According to r²SCAN+rVV10, LiGaZrCl6 in P-31c has a calculated direct band gap of 2.54 eV.
At the r²SCAN level, La₄MgZn₂Ga in R-3m shows an abs. cross section per particle volume (small sphere in water, 400–700 nm) of 18 μm²/μm³ and an abs. cross section per particle volume (small sphere in water, 700–1350 nm) of 4.8 μm²/μm³.
According to r²SCAN with HSE06 band edges, a Ge-on-Ca antisite (GeCa) in monoclinic CaGe₂O₅ (remark: further charges may be stable) has a ZPL (e⁻ capture at q = +2) of 2.70 eV, a reorganisation energy λ for electron capture by a centre of charge +2 of 1.76 eV, an avg. phonon energy (e⁻ capture at q = +2) of 38 meV, a lower bound to the Huang-Rhys S factor for electron capture at a centre in charge state +2 of 46.6, a classical barrier for electron capture by multiphonon emission at a center of charge +2 of 0.12 eV and a luminescence peak if a centre of charge +2 captures an electron radiatively of 0.94 eV.
According to r²SCAN, La₂SnO₅ in Pbam has a mean net atomic charge of La from Bader analysis of 2.12 e, a mean net atomic charge of Sn from Bader analysis of 2.47 e and a mean net atomic charge of O from Bader analysis of -1.34 e.
According to HSE, the Hg₂ZnS₃ (010) surface in Cmc2₁ (3.5 Å thick film) has an average nearest-neighbor distance of 2.333 Å, a height difference between the highest and lowest nuclei in the film of 1.634 Å and a shortest interatomic distance d_min of 2.262 Å.
At the r²SCAN+rVV10 level, Mn₂PdTe₆ in P-31m shows an electron occupation of the 5p subshell per tellurium atom of 4.3 and a band center ε_5p − EF of occupied Te states of -3.08 eV.
According to r²SCAN, Ba₃Pd₄Al₇ in C2/m has a reflectance at a wavelength of 450 nm of 41 %, a reflectance at a wavelength of 550 nm of 46 %, a reflectance at a wavelength of 633 nm of 55 % and a reflectance at a wavelength of 650 nm of 57 %.
At the r²SCAN level, a neutral Y monovacancy (VY) in Y₃Ni₆Al₂ in Im-3m (under yttrium-rich conditions) shows a formation energy of 3.4 eV.
According to r²SCAN+rVV10, non-crystalline Ge₅₀As₁₄Te₂₆Se₁₀ (at.%) (remark: a learned potential made the glass; this method failed its lab check; its conductivities tend to be low) has an Allen-Feldman thermal conductivity at 600 K of 0.190 W/(m K).
At the PBEsol+DMFT at 600 K, paramagnetic level, SnVO₄ in Cmmm (double counting: following, kelvin: 600) shows a gap in the paramagnetic DMFT spectral function of 0.7 eV, a largest screened local moment along one axis from paramagnetic DMFT of 1.01 μB and a largest single-axis instantaneous local moment from dynamical mean-field theory of 1.53 μB.
At the r²SCAN level, Sc₄ZrAu₅ in Pmmm shows a N(EF) with SOC of 0.61 per eV per atom.
According to r²SCAN, a neutral Ru monovacancy (VRu) (next to 6 Hf and 6 Ru) in HfWRuC in P-6m2 (periodic cell with 32 atoms) has a N(E) within ~0.4 eV of EF of 0.531 states/eV per atom.
According to r²SCAN, CaIrIn₄ in Pmma has a formation enthalpy of -0.5 eV per atom.
At the r²SCAN level, BaSr₂Cu₆Ga₃ in C2/m shows a mean atomic volume of 21 Å^3/atom.
According to PBE0, BaCu₂GeSe₄ in I222 (under biaxial strain of +1.5% in the (001) plane) has a strain-induced change in total energy of 2.427 meV per atom and a half-trace of the in-plane stress tensor (compression negative) of 0.978 GPa.
According to r²SCAN+rVV10, B34O9S28 in R3 has a formation enthalpy of -0.9 eV per atom.
According to r²SCAN, Pt5Ag2ZnB2 in P4/mbm has an electron occupation of the 2p subshell per boron atom of 2.5 and a band center ε_2p − EF of occupied B states of -5.60 eV.
At the HSE level, ZrMo₂N in P4/nmm shows a formation enthalpy of -0.9 eV per atom.
According to r²SCAN+rVV10 with HSE06 band edges, a P-on-S substitution (PS) in ZrS₂ in P6₃mc (Wyckoff 2b, x = 1/3, y = 2/3, z = 0.38, at the chemical potential limit most favourable to the defect) has a formation energy ΔEf with the Fermi level at the center of the bandgap of 1.79 eV.
At the r²SCAN+rVV10 level, Cs₃Rb₂BaBr₆ in C2/m shows a magnitude of e²qQ/h at the Ba site of 11.8 MHz and a highest Ba NQR frequency of 6.07 MHz.
At the r²SCAN level, PdAgZn4 in C2/m shows a reflectance at a wavelength of 450 nm of 54 %, a reflectance at a wavelength of 550 nm of 70 %, a reflectance at a wavelength of 633 nm of 77 % and a reflectance at a wavelength of 650 nm of 78 %.
At the r²SCAN with HSE06 band edges level, a native O interstitial (Oᵢ) in CaSc₂O₄ in Fd-3m (growth conditions most conducive to defect formation) (remark: further charges may be stable) shows a formation energy (charge 0, Fermi level at VBM) of 1.90 eV and a formation energy (charge -2, Fermi level at VBM) of 7.44 eV.
According to r²SCAN, K₄P₂O₇ in P6₃/mmc has a minimum P–O interatomic distance of 1.52 Å and a minimum K–O interatomic distance of 2.59 Å.
According to HSE, BiGa₂SbO₈ in Cmmm has a calculated electronic band gap of 1.6 eV.
At the GGA-PBEsol level, Mg₂B in P-3m1 shows a softest optical mode frequency at q = 0 (negative if unstable) of 76.23 cm⁻¹, a phonon-limited in-plane resistivity ρab at 300 K of 5.226 μΩ cm, a phonon resistivity ρph parallel to c at T = 300 K of 9.229 μΩ cm, an EPC constant λ of 0.259 and an electron mean free path at 300 K of 20.94 nm.
According to r²SCAN with HSE06 band edges, a N-on-Ga antisite (NGa) in chalcopyrite GaAlN₂ (remark: further charges may be stable) has a ZPL for capture of a valence-band hole (initial charge state 0) of 2.18 eV, a reorganization energy for hole capture by the q = 0 defect of 1.24 eV, a mean phonon energy ħω for hole capture at q = 0 of 36 meV, a Huang–Rhys factor S (lower bound, hole capture, q = 0) of 34.6, a classical activation energy for non-radiative capture of a hole by the defect with charge 0 of 0.18 eV and an Eem (radiative h⁺ capture, initial charge 0) of 0.94 eV.
According to r²SCAN, the VW₂Al (100) surface in Ama2 (top layer half a layer of W, then VWAl) has a surface energy per unit area of 3.1 J/m^2.
According to r²SCAN, CdSO₄·H₂O in P2₁/c (remark: without LO-TO splitting) has a top zone-centre optical mode of 3304 cm⁻¹.
According to r²SCAN+U, Ba3WO6 in P21/c has a K0 of 93 GPa.
According to r²SCAN, Ni₃Sb₂S₂ in C2/m has an electron occupation of the 3d subshell per nickel atom of 8.8, a band center ε_3d − EF of occupied Ni states of -2.41 eV, an electron occupation of the 5s subshell per antimony atom of 1.8, a band center ε_5s − EF of occupied Sb states of -9.68 eV, an electron occupation of the 5p subshell per antimony atom of 3.2 and a band center ε_5p − EF of occupied Sb states of -3.90 eV.
At the r²SCAN+rVV10 level, Ta₂WTe₆ in C2/m shows an average Bader volume per Ta atom of 15.0 Å³, an average Bader volume per W atom of 17.8 Å³ and an average Bader volume per Te atom of 32.4 Å³.
At the DD-RSH-CAM level, a native Si interstitial (Siᵢ) in moganite (SiO₂) shows a (1−/2−) defect level above the top of the valence band of 8.60 eV and a (1−/2−) defect level below the bottom of the conduction band of 2.28 eV.